Calculated properties

Formula  Space group  Functional  Result
PrMnSi  P4/nmm  r2SCAN  Pr site magnetic moment without 4f moments 0.22 μ_B
Pr2RhNpO8  P-1  r2SCAN  Rh site magnetic moment without 4f moments 0.52 μ_B; Np site magnetic moment without 4f moments -1.01 μ_B